DFT (r2SCAN) predicts that Ca$_{3}$Bi$_{2}$Al$_{2}$O$_{3}$ [R32] has a net magnetic moment μ of 0.00 μB/atom.
HISS gives Li2MnBr4 [Cmmm] a net magnetic moment μ of 0.71 μB/atom.
r2SCAN+rVV10 predicts that Cs$_{3}$Ce$_{2}$BiSe$_{6}$ [C2/m] has a net magnetic moment μ of 0.17 μB/atom.
DFT (r2SCAN) predicts that Rb$_{4}$K$_{2}$CdP$_{2}$Te [R$\bar{3}$m] has a net magnetic moment μ of 0.00 μB/atom.
HSE06+D3 predicts that ScTe$_{7}$S$_{16}$ [R$\bar{3}$m] has a net magnetic moment μ of 0.00 μB/atom.
r2SCAN+D4 predicts that Bi$_{2}$SCl$_{4}$ [Ima2] has a net magnetic moment μ of 0.00 μB/atom.
optB86b-vdW gives VPd3 [Fmmm] a net magnetic moment μ of 0.12 μB/atom.
r2SCAN+rVV10 gives BiIr₂O₇ [Pca2₁, orthorhombic] (remark: the magnetic order is undecided) a net magnetic moment μ of 0.00 μB/atom.
r2SCAN+U predicts that Zn$_{2}$MnO$_{3}$ [Cc] has a net magnetic moment μ of 0.00 μB/atom.
DFT (r2SCAN) predicts that Sr$_{3}$CdO$_{4}$ [Pm$\bar{3}$m] has a net magnetic moment μ of 0.00 μB/atom.
DFT (r2SCAN) gives Cs$_{5}$Rb$_{4}$AuO [Cmcm] (remark: the magnetic order is undecided) a net magnetic moment μ of 0.02 μB/atom.
DFT (r2SCAN) predicts that TlCuMnSe$_{2}$ [I$\bar{4}$m2] has a net magnetic moment μ of 0.00 μB/atom.